First-principles data

Task: estimate the DFT-r2SCAN result for BaIr2GaGe (space group P4/nmm).
Answer: reflectance (450 nm) 52 %, reflectance (550 nm) 48 %, reflectance (633 nm) 52 % and reflectance (650 nm) 52 %